Simulation summary

formula & space group & theory & result \\
\hline
In2Pd2Ca & P4/nmm & r2SCAN meta-GGA & energy above the ground-state hull 71 meV/atom; cohesive energy 3.66 eV atom⁻¹; total density of states (TDOS) at E_F 0.45 per eV per atom; bare Sommerfeld coefficient 5.35 mJ/(mol K²); density ρ 7.10 g/cc \\
LaCoBi2 & P4/nmm & PBEsol+DMFT & Sommerfeld constant 27.732 mJ/(mol K²) \\